Simulation summary

calcium hafnium oxide (Ca2Hf3O8) (C2/m) | r²SCAN | electron polaron coupling constant α 3.00 | electron polaron binding energy Ep 225 meV | effective mass of the electron polaron 2.0 m0 | mean polar LO phonon energy 72 meV